3R-tungsten disulfide (#160), point defect Wᵢ, in the growth that favours it most by r2SCAN+rVV10 with HSE06 band edges (remark: further charges may be stable) => formation energy with Fermi level at valence band top (charge +3) 4.07 eV, formation energy with Fermi level at valence band top (charge +2) 3.60 eV, formation energy with Fermi level at valence band top (charge +1) 3.94 eV, formation energy with Fermi level at valence band top (charge 0) 4.83 eV
MgZn₃S₄ (#215), point defect S_{Zn}, in the growth that favours it most by r2SCAN with HSE06 band edges => formation energy with Fermi level at valence band top (charge +3) 1.45 eV, formation energy with Fermi level at valence band top (charge +2) 1.12 eV, formation energy with Fermi level at valence band top (charge +1) 1.36 eV, formation energy with Fermi level at valence band top (charge 0) 2.27 eV, formation energy with Fermi level at valence band top (charge -1) 4.31 eV, formation energy with Fermi level at valence band top (charge -2) 6.75 eV